crystal  space group  method  remark  result
KSc2InTe4  C2/m  HSEsol  -  total spin moment 0.00 μB/formula unit
FeP3  Im-3  r2SCAN meta-GGA  -  total spin moment 0.90 μB/formula unit
Nb3Co2Mo2  R-3m  r²SCAN+rVV10  another spin order may be lower  magnetic moment per formula unit 3.94 μB
Ba2Y2Ni4O11  Cmmm  r2SCAN meta-GGA  another spin order may be lower  magnetic moment 4.0 μB/formula unit
Li2Mg3Ti5O3N5F2  P4/mmm  r2SCAN meta-GGA  -  magnetic moment 0.00 μB per formula unit
YZr4O9  P1  r2SCAN meta-GGA  the magnetic order is undecided  total spin moment 1.00 μB per formula unit
TiBi  P4/nmm  rev-vdW-DF2  -  total spin moment 0.00 μB per formula unit
Sr2TiGeO6  Fm-3m  r2SCAN meta-GGA  -  total magnetic moment 0.00 μB/formula unit